Compound, Symmetry, Functional, Result
K3NaSe2, Ibam, r2SCAN+rVV10, energy above hull (E_hull) 41 meV/atom; cohesive energy per atom 2.81 eV per atom; theoretical density 2.58 g/cm3
Ba4AgGaS6, P2_1/c, r2SCAN+rVV10, energy above hull (E_hull) 0.0 meV/atom; cohesive energy per atom 4.69 eV per atom; theoretical density 4.71 g/cm3
Cs3FeBr5, I4/mcm, r2SCAN+U+rVV10, energy above hull (E_hull) 10 meV/atom; theoretical density 4.14 g/cm3
Rb2SiBrCl5, I4mm, r2SCAN+rVV10, energy above hull (E_hull) 18 meV/atom; cohesive energy per atom 3.38 eV per atom; theoretical density 3.17 g/cm3